Q: What does HSE06, intrinsic part, bands filled at 300 K give for WNiB2 in Pnma, #62?
A: The spin-Hall conductivity (SHC) at the HSE06 level is -885 ħ/e S/cm and the SHC for spin along the spin-current direction (HSE06) is 153 ħ/e S/cm.